YPd3Zn9 (C2/m, #12) was studied in r2SCAN meta-GGA, where its shear modulus μ equals 44.1 GPa, its Young's modulus (Y) equals 117 GPa, its Poisson ratio (ν) equals 0.33, its volumetric mass density equals 8.18 g cm⁻³, its hydrostatic bulk modulus equals 112 GPa and its A^U equals 0.64.
Within r2SCAN meta-GGA, FeIr (Pm-3m, #221) is found to have a shear modulus μ of 98.2 GPa and a Young's modulus (Y) of 261 GPa.
MgAl2Se2S2 (R-3m, #166) was studied in r2SCAN+rVV10, where its shear modulus μ equals 21 GPa and its Young's modulus (Y) equals 54 GPa.
Within r2SCAN meta-GGA, EuAg2Si2 (I4/mmm) is found to have a shear modulus μ of 50.9 GPa, a Young's modulus (Y) of 127 GPa, a Poisson ratio (ν) of 0.25, a volumetric mass density of 7.25 g cm⁻³, a hydrostatic bulk modulus of 84.7 GPa and an A^U of 0.17.
Sc3Mg (P4/mmm) was studied in r2SCAN meta-GGA, where its shear modulus μ equals 28.6 GPa, its Young's modulus (Y) equals 72.7 GPa, its Poisson ratio (ν) equals 0.27, its volumetric mass density equals 2.70 g cm⁻³, its hydrostatic bulk modulus equals 52.2 GPa and its A^U equals 4.6.
Within r2SCAN meta-GGA, LiBa4Sb3O12 (Im-3m) is found to have a shear modulus μ of 79.4 GPa, a Young's modulus (Y) of 195 GPa, a Poisson ratio (ν) of 0.23, a volumetric mass density of 6.61 g cm⁻³, a hydrostatic bulk modulus of 119 GPa and an A^U of 0.09.
Within r2SCAN meta-GGA, HfZrNi4Ga2 (P-6m2) is found to have a shear modulus μ of 73.3 GPa, a Young's modulus (Y) of 192 GPa, a Poisson ratio (ν) of 0.31, a volumetric mass density of 9.38 g cm⁻³, a hydrostatic bulk modulus of 169 GPa and an A^U of 0.09.
When NaSi2O4(OH)·H2O (Fdd2) is measured, the density is 2.264 g/cm³ (grumantite, from X-ray cell). NaSi2O4(OH)·H2O (Fdd2, #43) was studied in r2SCAN meta-GGA, where its shear modulus μ equals 28.6 GPa, its Young's modulus (Y) equals 71.5 GPa, its Poisson ratio (ν) equals 0.25, its volumetric mass density equals 2.29 g cm⁻³, its hydrostatic bulk modulus equals 44.1 GPa and its A^U equals 1.3.
Within r2SCAN meta-GGA, Tb3Ir3Ga8 (Immm, #71) is found to have a shear modulus μ of 62 GPa and a Young's modulus (Y) of 157 GPa.
ZrCo3Si2 (P6/mmm, #191) was studied in r2SCAN meta-GGA, where its shear modulus μ equals 144 GPa, its Young's modulus (Y) equals 355 GPa, its Poisson ratio (ν) equals 0.23, its volumetric mass density equals 7.14 g cm⁻³, its hydrostatic bulk modulus equals 218 GPa and its A^U equals 0.05.
Within r2SCAN+U, Mn3O5F (P-1, #2) is found to have a shear modulus μ of 93.3 GPa, a Young's modulus (Y) of 243 GPa, a Poisson ratio (ν) of 0.30, a volumetric mass density of 4.96 g cm⁻³, a hydrostatic bulk modulus of 201 GPa and an A^U of 1.5.
CaPd6In5 (Cmmm, #65) was studied in r2SCAN meta-GGA, where its shear modulus μ equals 35.1 GPa, its Young's modulus (Y) equals 95.6 GPa, its Poisson ratio (ν) equals 0.36, its volumetric mass density equals 9.65 g cm⁻³, its hydrostatic bulk modulus equals 114 GPa and its A^U equals 1.4.
W7Mo24Ge (Fm-3m, #225) was studied in r2SCAN meta-GGA, where its shear modulus μ equals 128 GPa and its Young's modulus (Y) equals 333 GPa.
Within r2SCAN+D4, Bi2OSe2 (P4/nmm, #129) is found to have a shear modulus μ of 23 GPa and a Young's modulus (Y) of 63 GPa.
Within r2SCAN meta-GGA, LiSr2CoN2 (P42/mnm) is found to have a shear modulus μ of 34.1 GPa, a Young's modulus (Y) of 88.0 GPa, a Poisson ratio (ν) of 0.29, a volumetric mass density of 4.21 g cm⁻³, a hydrostatic bulk modulus of 69.8 GPa and an A^U of 0.43.
Within r2SCAN meta-GGA, Sc3Te2Se2 (C2/m, #12) is found to have a shear modulus μ of 34 GPa and a Young's modulus (Y) of 86 GPa.
Ba3LaO4 (I4/mmm, #139) was studied in r2SCAN meta-GGA, where its shear modulus μ equals 40.5 GPa, its Young's modulus (Y) equals 105 GPa, its Poisson ratio (ν) equals 0.30, its volumetric mass density equals 6.37 g cm⁻³, its hydrostatic bulk modulus equals 86.0 GPa and its A^U equals 0.05.
Within r2SCAN meta-GGA, MgRhPt2 (Cmmm) is found to have a shear modulus μ of 101 GPa, a Young's modulus (Y) of 261 GPa, a Poisson ratio (ν) of 0.29, a volumetric mass density of 14.5 g cm⁻³, a hydrostatic bulk modulus of 209 GPa and an A^U of 0.57.
Within r2SCAN meta-GGA, NdCdTl (P6_3/mmc, #194) is found to have a shear modulus μ of 35.3 GPa, a Young's modulus (Y) of 88.3 GPa, a Poisson ratio (ν) of 0.25, a volumetric mass density of 9.51 g cm⁻³, a hydrostatic bulk modulus of 56.5 GPa and an A^U of 0.46.
ZrCo3B2 (P6/mmm) was studied in r2SCAN meta-GGA, where its shear modulus μ equals 145 GPa, its Young's modulus (Y) equals 367 GPa, its Poisson ratio (ν) equals 0.27, its volumetric mass density equals 7.90 g cm⁻³, its hydrostatic bulk modulus equals 263 GPa and its A^U equals 0.73.
Ta3Pd2 (I4/mmm, #139) was studied in r2SCAN+rVV10, where its shear modulus μ equals 68 GPa and its Young's modulus (Y) equals 184 GPa.
Li2Mn2N3 (C2/m, #12) was studied in r2SCAN meta-GGA, where its shear modulus μ equals 37 GPa and its Young's modulus (Y) equals 96 GPa.
Within r2SCAN+rVV10, In3SeF7 (P3m1) is found to have a shear modulus μ of 8.3 GPa, a Young's modulus (Y) of 21.5 GPa, a Poisson ratio (ν) of 0.30, a volumetric mass density of 4.05 g cm⁻³, a hydrostatic bulk modulus of 10.6 GPa and an A^U of 26.
LaPd2PtP (P4/nmm, #129) was studied in r2SCAN meta-GGA, where its shear modulus μ equals 49.8 GPa, its Young's modulus (Y) equals 133 GPa, its Poisson ratio (ν) equals 0.34, its volumetric mass density equals 10.3 g cm⁻³, its hydrostatic bulk modulus equals 137 GPa and its A^U equals 0.08.
La2Pt9Al (Cmmm) was studied in r2SCAN meta-GGA, where its shear modulus μ equals 68.2 GPa, its Young's modulus (Y) equals 182 GPa, its Poisson ratio (ν) equals 0.33, its volumetric mass density equals 15.4 g cm⁻³, its hydrostatic bulk modulus equals 183 GPa and its A^U equals 0.26.
LaNbSi3 (P63/mmc) was studied in r2SCAN meta-GGA, where its shear modulus μ equals 79.8 GPa, its Young's modulus (Y) equals 196 GPa, its Poisson ratio (ν) equals 0.23, its volumetric mass density equals 5.37 g cm⁻³, its hydrostatic bulk modulus equals 120 GPa and its A^U equals 0.02.
ZrVRh6 (P4/mmm) was studied in r2SCAN meta-GGA, where its shear modulus μ equals 138 GPa, its Young's modulus (Y) equals 350 GPa, its Poisson ratio (ν) equals 0.27, its volumetric mass density equals 11 g cm⁻³, its hydrostatic bulk modulus equals 251 GPa and its A^U equals 0.35.
Within r2SCAN meta-GGA, Mg2Co (Fm-3m) is found to have a shear modulus μ of 11 GPa and a Young's modulus (Y) of 31 GPa.
Within r2SCAN meta-GGA, BaSr2La9Cu6N12 (C2/m) is found to have a shear modulus μ of 52 GPa and a Young's modulus (Y) of 133 GPa.
Within r2SCAN meta-GGA, FeCo2Pd2Pt (Cmmm, #65) is found to have a shear modulus μ of 80 GPa and a Young's modulus (Y) of 210 GPa.
Within r2SCAN meta-GGA, ThRh4B4 (P4_2/nmc, #137) is found to have a shear modulus μ of 98.8 GPa, a Young's modulus (Y) of 262 GPa, a Poisson ratio (ν) of 0.32, a volumetric mass density of 10.5 g cm⁻³, a hydrostatic bulk modulus of 249 GPa and an A^U of 0.59.
As measured, PbZrO3 (Pbam) has a density of 8.3 g/cm³ and a bulk modulus of 102 GPa. Within r2SCAN meta-GGA, PbZrO3 (Pnma) is found to have a shear modulus μ of 70.8 GPa, a Young's modulus (Y) of 186 GPa, a Poisson ratio (ν) of 0.31, a volumetric mass density of 8.15 g cm⁻³, a hydrostatic bulk modulus of 164 GPa and an A^U of 0.13.